Calculations on CeIn$_2$WO$_8$ [Cmmm, no. 65] with r²SCAN yield a calculated band gap E$_g$ of 2.18 eV.

With HSE06, we obtain for CsPt2Se3 [R-3m] a calculated band gap E$_g$ of 1.76 eV.

With GGA-PBEsol, we obtain for ordered Mg$_{0.5}$Cd$_{0.5}$GeAs$_2$ [I$\bar{4}$, no. 82] a calculated band gap E$_g$ of 0.26 eV.

Calculations on ordered AgAl$_{0.5}$Ga$_{0.5}$Se$_2$ [I$\bar{4}$, no. 82] with HSE06@PBE yield a calculated band gap E$_g$ of 1.78 eV.

Calculations on KCuC$_2$ [P4/mmm, no. 123] with HSE06 yield a calculated band gap E$_g$ of 2.99 eV.

With HSE06, we obtain for the (100) facet of WPt$_3$ [Pmmn, no. 59] (t$_{film}$ = 6.8 Å) a calculated band gap E$_g$ of 0.00 eV.

Calculations on C10H2F4O2S [P-1] with GW (G0W0 from r²SCAN) yield a calculated band gap E$_g$ of 5.52 eV.

Calculations on Zn$_4$B$_2$O$_7$ [C2, no. 5] with HSE06 yield a calculated band gap E$_g$ of 3.77 eV.

With r²SCAN+rVV10, we obtain for Sc$_4$Bi$_3$As [Cmmm, no. 65] a calculated band gap E$_g$ of 0.00 eV.

With GW (G0W0 from r²SCAN), we obtain for ordered MgTe$_{0.5}$S$_{0.5}$ [I$\bar{4}$2d, no. 122] a calculated band gap E$_g$ of 4.28 eV.

With LDA, we obtain for LaInF$_6$ [R$\bar{3}$, no. 148] a calculated band gap E$_g$ of 5.86 eV.

Calculations on ZrAgAl [Imma, no. 74] with r²SCAN yield a calculated band gap E$_g$ of 0.00 eV.

Calculations on Zr$_2$Zn$_2$Sn [Cmmm, no. 65] with HSE03 yield a calculated band gap E$_g$ of 0.00 eV.

With HSE06, we obtain for MnTaO$_4$ [P2/c, no. 13] a calculated band gap E$_g$ of 2.26 eV.

With LDA, we obtain for Y2AgSn [Amm2] a calculated band gap E$_g$ of 0.00 eV.

Calculations on Ba$_4$MgSi$_2$N$_6$ [Fddd, no. 70] with HSE06 yield a calculated band gap E$_g$ of 2.55 eV.